Computed values

crystal; symmetry; system; theory; result
SrBi2O6; #193; at 300 K; r2SCAN; "median heat-carrier speed in the least thermally conductive direction 1.4 km s⁻¹; median lifetime of the phonons responsible for heat conduction along the hardest heat-flow direction 16 ps"
ordered Mg0.5Cd0.5GeAs2; #82; Cd-on-Mg antisite defect (Cd_Mg), in the growth that favours it most; r²SCAN+rVV10 with HSE06 band edges; formation energy E_f of the defect with charge 0 for a Fermi level at the top of the valence band -0.01 eV
Sr6Co5O15; #5; -; r²SCAN+U and HSE06; "frequency of the most intense IR-active phonon 459 1/cm; band strength A of the most intense IR absorption 2260 km/mol; total integrated IR intensity 15467 km/mol; highest LO frequency of the IR-active modes 671 1/cm"
NbW3; #71; at 2 GPa; rev-vdW-DF2; "near-Fermi-level density of states (DOS, window half-width ≈ 0.2 eV) 0.394 states/eV per atom; average electron speed at the Fermi level 7.824 10⁵ m/s"